Compound & Symmetry & Functional & Remark & Result \\
\hline
La$_2$Co$_4$Sb$_3$As & Amm2, #38 & WC & another spin order may be lower & magnetic moment 3.50 μB per formula unit \\
ottemannite (Sn2S3) & Pnma & DFT-r2SCAN & - & net magnetic moment 0.00 μB/formula unit \\
potassium lanthanum rhenium oxide KLaRe$_2$O$_6$ & Cmmm, #65 & DFT-HSE06 & - & total spin moment per formula unit 0.00 μB \\
D022 HfGa$_3$ & I4/mmm, #139 & DFT-r2SCAN & - & magnetic moment 0.00 μB per formula unit \\
silver zinc scandium sulfide AgZnScS$_3$ & R3m, #160 & DFT-r2SCAN & - & total magnetic moment per formula unit 0.00 μB \\
CoPd4Ni3 & P3m1 & DFT-r2SCAN & another spin order may be lower & total magnetic moment 5.56 μB/formula unit \\
tin tungsten oxide SnWO$_4$ & P2$_1$/c, #14 & DFT-HSE06 & - & total spin moment per formula unit 0.00 μB \\
lutetium scandium nitride LuScN$_2$ & R-3m, #166 & DFT-r2SCAN & - & magnetic moment 0.00 μB/formula unit \\